Computed values

Within HSEsol, K3NaS2 (Ibam, #72) is found to have a volume of the unit cell (24 atoms) of 723.4 Å³.
Rb2Zr2O5 (P4/mmm, #123) was studied in DFT-PBEsol, where its cell volume (9 atoms) equals 148.1 Å³ and its volume per atom equals 16.46 Å³.
Within MACE-MPA-0 (machine-learned potential), tetragonal BaTiO3 (P4mm, #99) is found to have a volume of the unit cell (Z = 1) of 67.18 Å³ and a volume per atom of 13.44 Å³.
CoNiSi4 (P4/mmm, #123) was studied in PET-OMat-S (machine-learned potential), where its unit-cell volume equals 77.64 Å³ and its number of formula units Z equals 1.
Within N12, BaPrAlO4 (Cmcm) is found to have a cell volume V (28 atoms) of 368.3 Å³ and a volume per atom of 13.15 Å³.
Within DFT-PBEsol, Sr2Cu2SnSe5 (C2/m, #12) is found to have a cell volume of 459.3 Å³ and a number of atoms in the cell of 20.
Within DFT-PBEsol, Cs2Ag2HfS4 (C222) is found to have a unit cell volume of 501.0 Å³ and a number of formula units Z of 2.
Cr2VWO8 (Imm2) was studied in r2SCAN+U, where its unit cell volume equals 247.0 Å³ and its number of formula units Z equals 2.
Zn4SSeTe2 (R3m, #160) was studied in MACE-MPA-0 (machine-learned potential), where its volume of the conventional unit cell (hexagonal axes) equals 622.4 Å³ and its number of atoms in the cell equals 24.
RbThF5 (C2/c, #15) was studied in DFT-r2SCAN, where its volume of the conventional unit cell equals 494.5 Å³ and its number of atoms in the cell equals 28.
Ag3Sn4 (R-3m) was studied in DFT-PBEsol, where its volume of the unit cell (hexagonal axes) equals 492.5 Å³ and its number of formula units Z equals 3.
Within r2SCAN+U, Cr3WO6 (R3, #146) is found to have a cell volume V (hexagonal axes, Z = 3) of 308.4 Å³ and a volume per atom of 10.28 Å³.